Simulation summary

compound & space group & functional & electrical resistivity of a square nanowire 8 nm wide at 300 K (r2SCAN) [micro-ohm cm] \\
\hline
PtGe2 & Pnnm & DFT-r2SCAN & 30.2 \\